DFT results

formula; symmetry; functional; L*; CIELAB red-green coordinate a*; b* (CIELAB color); chroma (C*ab)
InLaSr; Pnma, orthorhombic; DFT-r2SCAN; 79; -1; 5; 5